Simulation summary

When Pb₁₆AuZr₁₅O₄₈ (space group P1) is calculated with r2SCAN, the unit cell volume (Z = 1) is 1158 Å³ and the volume per atom is 14.47 Å³.
We ran r2SCAN on Fe₂NiGa (space group F4̄3m) and found that its conventional cell volume (16 atoms) is 187.2 Å³.
When MoVAl₆ (space group P4/mmm) is calculated with r2SCAN, the conventional cell volume is 117.3 Å³, the number of atoms in the cell is 8 and the volume per atom is 14.66 Å³.
When AlSi2S (space group P-3m1) is calculated with r2SCAN+D4, the unit cell volume (Z = 2) is 169.1 Å³.
We ran r2SCAN on MnFe₈Pt₃ (space group P2/m) (remark: not the ground state; doubtful: it relaxed to a cell whose proportions differ from the given one's by over 8%) and found that its volume of the conventional unit cell (12 atoms) is 159.3 Å³ and its volume per atom is 13.27 Å³.
We ran r2SCAN+rVV10 on Cs₄TlI₅ (space group I4) and found that its volume of the conventional unit cell (20 atoms) is 1069 Å³.
We ran PBE on BiOF (space group I4mm) and found that its cell volume V (36 atoms) is 589.0 Å³ and its volume per atom is 16.36 Å³.
We ran PBEsol on Sc₂InGa₂N₅ (space group R3m) and found that its conventional cell volume (hexagonal axes) is 322.7 Å³, its number of formula units Z is 3 and its volume per atom is 10.76 Å³.